Simulation summary

| compound | space group | system | theory | surface energy σ [J/m^2] |
|---|---|---|---|---|
| titanium gallium nitride (Ti$_{3}$GaN) | Cmcm, No. 63 | (010) surface plane, top layer a half-occupied layer of Ga, then 2 Ti | r²SCAN | 2.3 |